Q: What does r²SCAN give for monoclinic CaGa₂O₄?
A: The m_e* along c is 0.37 m_e, the effective mass of electrons along the crystallographic b axis is 0.38 m_e and the effective mass of electrons normal to the (100) plane is 0.42 m_e.

Q: What does GGA-PBEsol give for orthorhombic La₂NiZn in #38 (at 4.5 GPa)?
A: The cell parameter a is 4.320 Å, the unit-cell edge length b is 3.785 Å, the cell parameter along the c axis is 10.72 Å, the ρ is 7.612 g/cc, the ⟨d_NN⟩ is 2.715 Å and the minimum first-shell distance around Ni is 2.501 Å.

Task: estimate the HSE06, on the structure from r2SCAN, of the electrons alone, at long wavelengths result for rhombohedral SiC in #148.
Answer: Δn (HSE06) 0.007 and HSE06 refractive index 2.218
Experiment gives SiC (moissanite, P63mc) a refractive index of 2.69 (single crystal). Experiment gives SiC (α (4H or 6H)) a size of the birefringence of 0.043 (single crystal, at 589 nm).

Q: What does PBEsol+DMFT at 600 K with a fixed double counting, paramagnetic give for rhombohedral Cr₃NbS₈ in #166?
A: The paramagnetic DMFT band gap is 0.0 eV, the largest single-axis instantaneous local moment from dynamical mean-field theory is 3.01 μB and the long-lived local magnetic moment (DMFT) is 2.66 μB.